When Y6Ir4AgAu (space group I4/mmm) is calculated with rev-vdW-DF2 (remark: doubtful: it includes the strain energy of another functional's geometry), the energy of formation is -0.8 eV per atom.
When WMoRhPt (space group Pmmm, no. 47) is calculated with r²SCAN, the unscreened plasma energy of free electrons is 6.31 eV, the least unscreened plasma energy over polarisations is 5.21 eV, the lowest plasmon is 13.60 eV, the plasmonic quality −ε1/ε2 at 633 nm is 0.02, the sunlight absorbed by an opaque piece is 34 % and the daylight through a 10 nm film is 11 %.
When SrGeV2O8 (space group C2/m) is calculated with PBEsol (remark: doubtful), the mean electron mass is 2.77 electron masses.
We ran r2SCAN with spin–orbit coupling on holes in C3H8CaNO7P (space group P21) (remark: The holes are so heavy that they may hop rather than move in bands, which the calculation assumes) and found that its highest power factor over relaxation time (300 K) is 6.4 ×10¹⁰ W/(m K² s), its highest power factor over relaxation time (600 K) is 5.5 ×10¹⁰ W/(m K² s) and its highest power factor over relaxation time (900 K) is 4.8 ×10¹⁰ W/(m K² s).
We ran r2SCAN with spin–orbit coupling on C12H6O3 (space group C2/c) and found that its valence spin splitting is 0.00 meV, its valence spin splitting coefficient α is 0.00 eV Å, its conduction spin splitting is 0.00 meV and its conduction spin splitting coefficient α is 0.00 eV Å.
When CsInUBr6 (space group P-31c, no. 163) is calculated with HSE06, the sizes of the largest moments within atomic spheres (U) is 1.95 μB.
When Ga2GeCl8 (space group C2/m, no. 12) is calculated with r2SCAN+rVV10, the mean electron mass is 1.00 electron masses.
We ran r²SCAN on Mg2Pd6Te (space group P-62m, no. 189) and found that its nearest neighbours (Mg–Pd) is 2.62 Å and its nearest neighbours (Pd–Te) is 2.71 Å.